We ran DFT-r2SCAN on YThN2 (space group No. 166) and found that its net moment is 0.0 μB/atom.